When TiNbB4 in Immm is calculated with r2SCAN, the magnetization M is 0.0 Bohr magnetons per atom.

When orthorhombic Na3AgS2 in #72 is calculated with r2SCAN+rVV10, the magnetization M is 0.0 Bohr magnetons per atom.

When K4BaI5 in P4/nmm is calculated with r2SCAN, the magnetization M is 0.1 Bohr magnetons per atom.

When tetragonal Be4(BO4)(PO4) in #82 is calculated with r2SCAN, the magnetization M is 0.0 Bohr magnetons per atom.

When orthorhombic Cs3LiAg2Te3 in #59 is calculated with r2SCAN+rVV10, the magnetization M is 0.0 Bohr magnetons per atom.

When monoclinic Tl2ZnI4 in #11 is calculated with r2SCAN+rVV10, the magnetization M is 0.0 Bohr magnetons per atom.

When orthorhombic ThSn2 in #63 is calculated with r2SCAN+rVV10, the magnetization M is 0.0 Bohr magnetons per atom.